DFT results

[DFT (r2SCAN)] ZnCuYP2 in P3m1, temperature: 300 K: lattice component of thermal conductivity (κ_l) = 5.8 W/mK, lattice thermal conductivity without isotope scattering = 5.9 W/mK, lattice thermal conductivity κ_L for 100 nm grains = 3.9 W/mK, lattice component of thermal diffusivity = 2.7 mm²/s, isochoric heat capacity per unit volume = 2.15 MJ/(m³ K), heat-capacity-weighted anharmonic phonon linewidth as a percentage of frequency = 1.6
[DFT (r2SCAN)] DyVO4 in I41/a, at 300 K: frequency at 50% cumulative lattice thermal conductivity for 100 nm grains = 83 cm⁻¹, frequency at 90% cumulative lattice thermal conductivity for 100 nm grains = 293 cm⁻¹
[r²SCAN+U+rVV10] RbMnAsCl6 in P312: convex hull distance ΔE_hull = 63 meV atom⁻¹, mass per unit volume = 2.68 g/cc
[DFT (r2SCAN)] Ca4MgAl2Si3O14 in P1: powder SHG coefficient = 0.28 pm/V, largest nonlinear optical coefficient d with fundamental and second harmonic polarised in the same direction = 0.50 pm/V, Miller's delta = 0.050 pm/V
[DFT (r2SCAN)] Os2Fe2Li2O9 in P-3c1: formation enthalpy = -1.44 eV/atom
[SCAN] scandium fluoride in Pm-3m: modulus of elasticity in shear (isotropic) = 46.3 GPa, polycrystalline Young's modulus E = 121 GPa, isotropic Poisson ratio ν = 0.305, C11 = 275 GPa
[r²SCAN+rVV10] Ce2CaCs2S6 in C2/m: electron density-of-states effective mass = 27 m_0, effective density of states for electrons at T = 300 K = 3.4e+21 per cm³, gap to the next-higher conduction band = 0.00 eV, effective mass of a hole (m*_h) = 2.5 m_0, hole DOS effective mass = 4.4 m_0, effective density of states in the valence band at 300 K = 2.3e+20 per cm³
[DFT (r2SCAN)] CrCoIr6 in P-6m2: mean Bader basin volume V_Bader of Cr = 8.7 Å^3, mean Bader basin volume V_Bader of Co = 9.2 Å^3, mean Bader basin volume V_Bader of Ir = 15.2 Å^3
[r²SCAN with HSE06 band edges] Cu2MgSiTeSe3 in Cm, Al on Mg's site: zero-phonon transition energy for hole capture by the q = 0 defect = 1.51 eV, relaxation energy E_rel (hole capture, initial charge 0) = 0.19 eV, average phonon energy for hole capture in charge state 0 = 27 meV, lower bound on the Huang–Rhys factor S for hole capture in charge state 0 = 7.3, classical hole capture barrier from the configuration coordinate diagram (initial charge 0) = 2.22 eV, PL peak position for radiative hole capture by the 0 charge state = 1.31 eV
[DFT (r2SCAN)] Ga2InBP4 in R3m: lowest zone-center optical phonon frequency (negative if imaginary) = 53.97 cm⁻¹
[DFT (r2SCAN)] BaS3O9 in P21: index of refraction (polarization at polar angle 13° from z, azimuth 180° from x) = 1.536, refractive index for light polarized along the b axis = 1.560, index of refraction (polarization at polar angle 77° from z, azimuth 0° from x) = 1.591
[r²SCAN+U] Cu3ZnO6H6Cl2 in R-3m: O–H nearest-neighbor distance = 0.97 angstrom, Cu–O nearest-neighbor distance = 1.98 angstrom, Zn–O nearest-neighbor distance = 2.11 angstrom, H–Cl nearest-neighbor distance = 2.12 angstrom
[DFT (r2SCAN)] HfZr3Sn2 in P-4m2: Hf-site V_zz = -7.05 ×10²¹ V/m², asymmetry parameter of the electric field gradient at Hf = 0.07, absolute value of the nuclear quadrupole coupling constant of hafnium = 575 MHz, highest NQR transition frequency for Hf = 123 MHz, Sn-site V_zz = -3.52 ×10²¹ V/m², asymmetry parameter of the electric field gradient at Sn = 0.27
[r²SCAN+rVV10] CsAgBr2 in P4/nmm: Ag–Br nearest-neighbor distance = 2.61 angstrom, Cs–Br nearest-neighbor distance = 3.56 angstrom
[DFT (r2SCAN)] spinel Sc2MnSe4, temperature: 600 K: frequency at 50% cumulative lattice thermal conductivity for 100 nm grains = 47 cm⁻¹, frequency at 90% cumulative lattice thermal conductivity for 100 nm grains = 139 cm⁻¹
[DFT (r2SCAN)] V2WPt8 in C2/m: V–Pt nearest-neighbor distance = 2.63 angstrom, d_NN(Pt–Pt) = 2.68 angstrom, W–Pt nearest-neighbor distance = 2.75 angstrom
[r²SCAN+rVV10] cubic titanium carbide (100) deposited on hexagonal PtSb(10-11): work of separation = 2.00 J/m², minimum distance across the interface d_min = 2.02 angstrom, contact potential difference Φ(film) − Φ(substrate) = -0.46 eV
[hybrid DFT (HSE06)] MnCu3NaS4 in P-43m: calculated E_g (one spin channel) = 3.25 eV
[r²SCAN+rVV10] Sn2K2S5 in C2/c: K-site V_zz = -1.35 ×10²¹ V/m², asymmetry parameter of the electric field gradient at K = 0.70, absolute value of the nuclear quadrupole coupling constant of potassium = 1.97 MHz, highest NQR transition frequency for K = 1.06 MHz, Sn-site V_zz = -5.72 ×10²¹ V/m², asymmetry parameter of the electric field gradient at Sn = 0.46
[r²SCAN+rVV10] La6SiSb2Te3 in C2/m: partial DOS of La 5d states at E_F per eV and La atom = 0.59, partial DOS of La 4f states at E_F per eV and La atom = 0.082, partial DOS of Si 3p states at E_F per eV and Si atom = 0.098, partial DOS of Sb 5s states at E_F per eV and Sb atom = 0.002, partial DOS of Sb 5p states at E_F per eV and Sb atom = 0.079, partial DOS of Te 5s states at E_F per eV and Te atom = 0.002
[DFT (r2SCAN)] Sc2CHF in P3m1: C-site V_zz = 0.06 ×10²¹ V/m², asymmetry parameter of the electric field gradient at C = 0.00, H-site V_zz = -0.25 ×10²¹ V/m², asymmetry parameter of the electric field gradient at H = 0.00, absolute value of the nuclear quadrupole coupling constant of hydrogen = 0.017 MHz, highest NQR transition frequency for H = 0.013 MHz
[HSE06+D3] C4H9NO2Se in P-1, lattice parameters set to C4H9NO2S values: mean distance to the closest neighbouring atom = 1.152 angstrom, mean radius of the first coordination shell around the selenium site = 1.466 angstrom
[DFT (r2SCAN)] Sc2H in Pna21: maximum ρλ over the transport axes = 32.9 ×10⁻¹⁶ Ω m², transport spin polarization = -4 %
[r²SCAN+U shifted to the HSE06 gap] MoCrBa2O6 in I4/mmm: calculated absorption threshold measured from the band-gap energy = 1.63 eV, photon energy at which the direct absorption coefficient reaches 10 μm⁻¹ = 2.88 eV, absorption coefficient at 589 nm from direct transitions = 0.10 per μm, ideal PCE at 0.5 μm absorber thickness (direct transitions only) = 3.3 %